Formula, Symmetry, Theory, Result
PdPt6Zn, P4/mmm, r²SCAN, volume of the unit cell (8 atoms) 119.7 Å³
tetragonal CsMnSe2, No. 119, PET-OMat-S (machine-learned potential), volume of the unit cell (Z = 2) 249.4 Å³; volume per atom 31.18 Å³